Computed values

With r²SCAN, we obtain for Mn2Al3 (110) (P4132) a work function Φ of 4.25 eV.